Simulation summary

Crystal	Symmetry	Functional	Result
intermetallic Nb₃Fe₈Ga	P3m1	r²SCAN	electric field gradient Vzz at Ga 0.10 ×10²¹ V/m²; η of the EFG at Ga 0.00; magnitude of the Ga quadrupole coupling constant 0.417 MHz; highest pure quadrupole resonance frequency of gallium 0.209 MHz
Sr6Mn2Fe2O13	Cmmm	r²SCAN	shear modulus G 79 GPa; elastic modulus (E) 199 GPa
RbNa2NiO2	I4/mmm	r2SCAN with spin–orbit coupling	MAE density 0.26 MJ/m³; magneto-crystalline anisotropy energy E_MCA 0.16 meV per magnetic atom
chalcopyrite CuGaS₂	I4̄2d	r²SCAN	enthalpy of formation -0.71 eV atom⁻¹